Computed values

Crystal; Space group; Theory; Result
BaSr12; I4/m, #87; r2SCAN meta-GGA; "μ_0M 0.038 T; spin polarization at the Fermi level -8 %"
C9H8AgN5O3S2; P21, #4; r2SCAN+rVV10; "V_zz(Ag) -11.3 ×10²¹ V/m²; η_Q(Ag) 0.76"